{"formula": "RuZn2Ga", "sg": "P63/mmc", "xc": "PET-OMat-S (machine-learned potential)", "lowest optical phonon at the zone centre (negative if imaginary) [cm⁻¹]": 59.30}
{"formula": "B3 magnesium telluride", "experiment": "MgTe (phase not stated): cohesive energy 2.86 eV per atom (heats of formation); MgTe (wurtzite, P63mc): density 3.85 g/cm³", "xc": "r²SCAN", "density [g/cm³]": 3.73, "cohesive energy [eV/atom]": 3.05}
{"formula": "dicobalt diphosphate", "sg": "P-1", "xc": "r2SCAN+U", "mean Bader charge (Co) [e]": 1.50, "mean Bader charge (P) [e]": 3.91, "mean Bader charge (O) [e]": -1.54}
{"formula": "Ra2SeF2", "sg": "I4/mmm", "xc": "PBEsol+D4+SOC", "mean electron effective mass [m_e]": 0.24}
{"formula": "Mg30CoCrO32", "sg": "P4/mmm", "xc": "r2SCAN+U", "other spins edge below the valence band top [eV]": 0.78, "other spins edge above the conduction band bottom [eV]": 0.75}
{"formula": "CsAlH5As3O12", "sg": "Cc", "xc": "r²SCAN", "mean electron effective mass [m_e]": 0.49}
{"formula": "TiCuB", "sg": "Cmcm", "xc": "LDA", "formation energy [eV/atom]": -0.65}
{"formula": "YSc2Cu9", "sg": "R-3m", "xc": "r²SCAN", "states at the Fermi level per eV per atom of its element (Y 4d)": 1.03, "states at the Fermi level per eV per atom of its element (Sc 3d)": 1.16, "states at the Fermi level per eV per atom of its element (Cu 3d)": 0.15}
{"formula": "La2GeO4(CO3)", "sg": "P-1", "xc": "r²SCAN", "vibrational free energy (50 K) [meV/atom]": 80, "vibrational free energy (100 K) [meV/atom]": 78, "vibrational free energy (200 K) [meV/atom]": 68, "vibrational free energy (298 K) [meV/atom]": 51, "vibrational free energy (600 K) [meV/atom]": -36, "vibrational free energy (1000 K) [meV/atom]": -205}
{"formula": "Ba3Lu4O9", "sg": "R32", "case": "-1% isotropic strain within the (0001) plane", "xc": "r²SCAN", "remark": "without LO-TO splitting", "highest zone-center phonon frequency [cm-1]": 703}
{"formula": "Fe2RhI8", "sg": "Cm", "xc": "r2SCAN+U+rVV10", "field gradient Vzz (Rh) [×10²¹ V/m²]": -0.26, "field gradient's asymmetry (Rh)": 0.84}
{"formula": "C14H4Se12", "sg": "P-1", "xc": "r2SCAN+D3(BJ)", "calculated smallest direct gap [eV]": 1.100}
{"formula": "Aurivillius-phase strontium bismuth tantalum oxide", "sg": "Cmc21", "case": "partner: Ag(001), face: (1 1 0)", "xc": "r2SCAN+rVV10", "work of adhesion to Ag(001) by r2SCAN+rVV10 [J/m²]": 0.62}
{"formula": "In6P3As2Sb", "sg": "P-4m2", "xc": "PET-MAD-S 1.6 (machine-learned potential)", "lowest optical phonon at the zone centre (negative if imaginary) [cm⁻¹]": 37.08, "mean lattice thermal conductivity at 300 K [W/(m K)]": 16.41, "lattice thermal conductivity across the c axis at 300 K [W/(m K)]": 17.94, "lattice thermal conductivity along the c axis at 300 K [W/(m K)]": 13.35, "mean lattice thermal conductivity at 300 K with a single isotope of each element [W/(m K)]": 16.46}
{"formula": "SrAgCrF6", "sg": "P21/c", "xc": "r2SCAN+U", "volume [Å³/atom]": 14.0}
{"formula": "Ca7Ni13", "sg": "Cmcm", "xc": "r²SCAN", "formation energy [eV/atom]": -0.10}